| formula | symmetry | system | method | lowest optical phonon at the zone centre (negative if imaginary) [cm⁻¹] |
|---|---|---|---|---|
| IrPt₄ | No. 87 | uniaxial strain ε = +2% along [110] | DFT (PBEsol) | 96.05 |
| Ag₇Al | No. 225 | - | EAM (force field) | 63.38 |
| LiYLuF7 | Amm2 | - | PET-MAD-S 1.6+D3(BJ) (machine-learned potential) | -268.0 |
| Si₅C | No. 187 | -3% [11̄00] uniaxial strain, lateral dimensions fixed | PET-OMAD-S (machine-learned potential) | 58.09 |